Calculated properties

Q: What does r2SCAN+U+rVV10 give for Rb$_{3}$MnBr$_{7}$ (#127)?
A: The magnetisation is 0.095 T.

Q: What does r²SCAN give for Pd14AuSb (Amm2)?
A: The magnetisation is 0.12 T and the spin polarisation at Fermi level is -49 %.

Q: What does r²SCAN give for CaPtSbO$_{6}$ (#163)?
A: The magnetisation is 0.099 T and the spin polarisation at Fermi level is -99 %.

Q: What does r²SCAN give for La$_{3}$PdZn$_{2}$ (#123)?
A: The magnetisation is 0.012 T and the spin polarisation at Fermi level is -7 %.